Simulation summary

compound  space group  functional  result
Mg3CdGe8  R-3m, rhombohedral  vdW-DF2  volume of the conventional unit cell (hexagonal axes) 880.7 Å³; number of formula units Z 3
Ge2BiIn3Se8  C222, orthorhombic  PET-OMAD-S (machine-learned potential)  volume of the conventional unit cell (Z = 2) 697.4 Å³